Computed values

r2SCAN meta-GGA predicts that TiV4Mo3 (P4/mmm) (remark: metallic, and in good metals electrons carry most of the heat) has a K/μ of 4.29, a longitudinal sound velocity of 5.66 km s⁻¹, a transverse wave speed c_T of 2.39 km s⁻¹, an average acoustic velocity of 2.70 km s⁻¹, a Debye temperature of 330 K and a minimal lattice thermal conductivity (k_min) of 0.98 W/(m·K).

r2SCAN meta-GGA predicts that half-Heusler ErAuPb has an optical dielectric constant (real part, 633 nm) of 14 and an absorptive part ε_2 of the complex permittivity for 633 nm light of 33.

r2SCAN meta-GGA predicts that K2(H6TeO6)(SeO4) (C2/c) has an electric field gradient V_zz at K of 0.95 ×10²¹ V/m², a (V_xx − V_yy)/V_zz at the K site of 0.37, an absolute value of the nuclear quadrupole coupling constant of potassium of 1.38 MHz, a position of the highest-frequency peak in the potassium NQR spectrum of 0.707 MHz, an electric field gradient V_zz at Te of -1.85 ×10²¹ V/m² and a (V_xx − V_yy)/V_zz at the Te site of 0.93.

r2SCAN+U predicts that CsVMo2O8 (P-3m1) has a Weiss constant θ of -13 K.

DFT (PBEsol) predicts that USn (Pm-3m) has a density of electronic states g(E) within roughly 0.2 eV on either side of the Fermi level of 2.690 states/eV per atom, an average electron speed at the Fermi level of 1.443 10⁵ m/s, a spin polarisation of the electronic states near the Fermi level of 69.30 %, a highest spin moment of any atom of 2.485 μ_B and a relative energy vs. the P4/mmm polymorph of 153.2 meV per atom.

r2SCAN+rVV10 gives BaTiN2 (P21/c) a formation energy per atom of -1.56 eV per atom.

r2SCAN+rVV10 gives NbFeGe(010) surface (Pnma) (7.6 Å slab) a density of electronic states g(E) within roughly 0.2 eV on either side of the Fermi level of 0.581 states/eV per atom, a spin polarisation of the electronic states near the Fermi level of -3.10 % and a highest spin moment of any atom of 2.990 μ_B.

r2SCAN meta-GGA gives ZnHfN2 (R-3m) a NN Zn–N separation of 1.80 Å and a NN Hf–N separation of 2.20 Å.

r2SCAN+rVV10 with HSE06 band edges gives Rh(111) on a V2O5(001) substrate an electron injection barrier of 0.531 eV.

r2SCAN meta-GGA predicts that Ca2Ag3GaAl4 (P-4m2) has a calculated electronic band gap of 0.00 eV.

r2SCAN shifted to the HSE06 gap gives CdBeSe2 (Pna21) a refractive index for 589 nm light polarised parallel to the a-axis of 2.53, a refractive index n along [010] at λ = 589 nm of 2.61 and a n_c(589 nm) of 2.60.

PBEsol+SOC predicts that CoCuPd8 (Cmmm) (external pressure of 9 GPa) has a net magnetization of 0.39 Bohr magnetons per atom.